Computed values

Formula & Symmetry & Theory & Refractive index at long wavelengths & Electronic permittivity & Refractive index at 589 nm & Abbe number & Onset of direct absorption at 1 per μm [eV] & Calculated onset above band gap [eV] \\
\hline
CsPdF3 & Pm-3m & r²SCAN shifted to the HSE06 gap & 1.90 & 3.62 & 2.00 & 11 & 4.04 & 0.41 \\